DFT results

lead uranium fluoride PbUF₆ [Fm3̄m] by r2SCAN+U shifted to the HSE06 gap -> static refractive index n(0) 1.46, ion-clamped dielectric constant 2.14, optical constant n at 589 nm 1.48, Abbe number 45, direct-transition absorption onset at α = 1 × 10⁴ cm⁻¹ 3.87 eV, calculated absorption onset relative to the band gap 0.27 eV
CuMnIO₆ [P4₂nm] by r2SCAN shifted to the HSE06 gap -> static refractive index n(0) 3.08, ion-clamped dielectric constant 9.46, optical constant n at 589 nm 3.98, long-wavelength Δn 0.333, birefringence (λ = 589 nm) 0.409, direct-transition absorption onset at α = 1 × 10⁴ cm⁻¹ 2.00 eV
thallium calcium cadmium fluoride Tl₂CaCdF₆ [P4/mmm] by r2SCAN shifted to the HSE06 gap -> static refractive index n(0) 1.72, ion-clamped dielectric constant 2.95, optical constant n at 589 nm 1.75, long-wavelength Δn 0.002, birefringence (λ = 589 nm) 0.002, Abbe number 36
Bi₄Te₂O₉Br₂ [P4mm] by r2SCAN+rVV10 shifted to the HSE06 gap -> static refractive index n(0) 2.39, ion-clamped dielectric constant 5.72, optical constant n at 589 nm 2.49, long-wavelength Δn 0.175, birefringence (λ = 589 nm) 0.203, Abbe number 19